Simulation summary

At the optB88-vdW level, Y$_3$Zr (space group Pmm2) shows a cell volume of 116.4 Å³ and a number of formula units Z of 1.

At the CHGNet 0.3.0 (machine-learned potential) level, Ta$_2$Nb$_2$CN$_3$ (space group I4/mmm) shows a unit cell volume (16 atoms) of 178.2 Å³ and a volume per atom of 11.14 Å³.

According to LDA, BaSrCaRuO$_6$ (space group F$\bar{4}$3m) (remark: not the ground state; doubtful) has a volume of the conventional unit cell of 538.4 Å³ and a number of formula units Z of 4.

According to PBEsol, Mn$_2$NiLiSb$_2$ (space group R3m) has a cell volume (hexagonal axes) of 311.7 Å³, a number of formula units Z of 3 and a volume per atom of 17.32 Å³.

According to MS2, NiAs-type niobium monosulfide has a cell volume V of 62.67 Å³ and a number of atoms in the cell of 4.

At the PBE level, ordered CuS$_{0.5}$Se$_{0.5}$ (space group P3m1) shows a unit-cell volume of 77.28 Å³, a number of atoms in the cell of 4 and a volume per atom of 19.32 Å³.

According to r2SCAN+SOC, Mg$_2$In$_7$ (space group P$\bar{3}$1m) has a volume of the unit cell (Z = 1) of 225.0 Å³.

According to PBEsol, Ga$_2$AlN$_3$ (space group I$\bar{4}$m2) has a cell volume V (12 atoms) of 132.9 Å³.

According to optB88-vdW, titanium tin carbide MAX phase has a volume of the unit cell (8 atoms) of 119.8 Å³.

According to PBEsol, InGa$_2$N$_3$ (space group Imm2) has a unit-cell volume (12 atoms) of 151.2 Å³.

At the SevenNet-0 (machine-learned potential) level, Ge$_2$BiSbTe$_4$Se (space group Cm) shows a cell volume V of 586.2 Å³ and a number of atoms in the cell of 18.

At the HSE06 level, Sc$_2$MoO$_6$ (space group I$\bar{4}$2m) shows a conventional cell volume (Z = 2) of 218.7 Å³ and a volume per atom of 12.15 Å³.